DFT results

## perovskite KCoF3 (#221)
HSE results
volume of the conventional unit cell (Z = 1): 68.15 Å³
volume per atom: 13.63 Å³

## gersdorffite (NiAsS) (#198)
r²SCAN results
volume of the conventional unit cell (Z = 4): 183.0 Å³

## In7Ga16ReN24 (#6)
HSE results
volume of the conventional unit cell (Z = 1): 601.0 Å³
volume per atom: 12.52 Å³

## SrMgRh2Ge2 (P-3m1)
r²SCAN results
volume of the conventional unit cell: 116.7 Å³
number of formula units Z: 1
volume per atom: 19.45 Å³

## RuGe (#62)
r²SCAN results
volume of the conventional unit cell (8 atoms): 117.6 Å³

## Sc4PbAsTe2 (#10)
PET-OMat-S (machine-learned potential) results
volume of the conventional unit cell: 197.9 Å³
number of formula units Z: 1
volume per atom: 24.73 Å³

## Ga2PAs (#156)
PET-OMat-S+D3(BJ) (machine-learned potential) results
volume of the conventional unit cell: 86.12 Å³
number of atoms in the cell: 4

## ScNi3P2 (#12)
r²SCAN results
volume of the conventional unit cell (36 atoms): 449.3 Å³

## fcc Kr (#225)
r2SCAN+rVV10 results
volume of the conventional unit cell (4 atoms): 173.4 Å³

## MgZr3 (#221)
EAM (force field) results
volume of the conventional unit cell (4 atoms): 90.07 Å³

## Pd8PtSe (#65)
GGA-PBE results
volume of the conventional unit cell (40 atoms): 641.2 Å³

## Ca4HgCl8 (#12)
r2SCAN+rVV10 results
volume of the conventional unit cell (Z = 2): 758.9 Å³

## MgCd3Te3S (Cm)
r²SCAN results
volume of the conventional unit cell: 512.2 Å³
number of formula units Z: 2
volume per atom: 32.01 Å³

## PtCu2 (C2/m)
MEAM (force field) results
volume of the conventional unit cell (Z = 4): 156.0 Å³
volume per atom: 13.00 Å³

## VS (#62)
MS-PBEl results
volume of the conventional unit cell: 108.3 Å³
number of formula units Z: 4

## ZrSn2S4Se2 (#8)
r2SCAN+D3(BJ) results
volume of the conventional unit cell (Z = 2): 438.2 Å³

## SrNiSb (#187)
r2SCAN+rVV10 results
volume of the conventional unit cell: 74.82 Å³
number of atoms in the cell: 3

## SrHfPt2Al (#119)
r²SCAN results
volume of the conventional unit cell (Z = 2): 215.5 Å³
volume per atom: 21.55 Å³

## Pt3RhCu2Al6 (#107)
optB88-vdW results
volume of the conventional unit cell: 339.7 Å³
number of atoms in the cell: 24
volume per atom: 14.16 Å³

## Ca2Sr2SiGe (P-4m2)
r²SCAN results
volume of the conventional unit cell (6 atoms): 203.9 Å³

## TiAl3-type VPt3
LDA results
volume of the conventional unit cell: 113.5 Å³
number of atoms in the cell: 8

## SnZnSeTe (#6)
r²SCAN results
volume of the conventional unit cell: 121.9 Å³
number of formula units Z: 1

## Mg7ZnIn12 (#2)
r²SCAN results
volume of the conventional unit cell: 489.8 Å³
number of formula units Z: 1

## K2AlH5 (#123)
vdW-DF3-opt1 results
volume of the conventional unit cell (Z = 1): 119.3 Å³

## Ga2NBr (#187)
r2SCAN+rVV10 results
volume of the conventional unit cell: 168.4 Å³
number of formula units Z: 2

## Hf3Zr4Co2 (C2/m)
r²SCAN results
volume of the conventional unit cell (Z = 2): 369.9 Å³

## Co5AgNi4 (#156)
EAM (force field) results
volume of the conventional unit cell (Z = 1): 117.5 Å³

## Ag2AuNbO4 (#187)
GGA-PBEsol results
volume of the conventional unit cell (8 atoms): 113.7 Å³

## Ba2Cu2O3 (C2/m)
SG4 results
volume of the conventional unit cell: 287.4 Å³
number of atoms in the cell: 14

## Na12Hg2CuAgO8 (#38)
GGA-PBE results
volume of the conventional unit cell (48 atoms): 897.1 Å³
volume per atom: 18.69 Å³

## CdGePAs (#160)
GGA-PBEsol results
volume of the conventional unit cell (hexagonal axes, Z = 3): 290.4 Å³
volume per atom: 24.20 Å³

## LiCdInSe3 (P1)
sX-LDA results
volume of the conventional unit cell (6 atoms): 154.7 Å³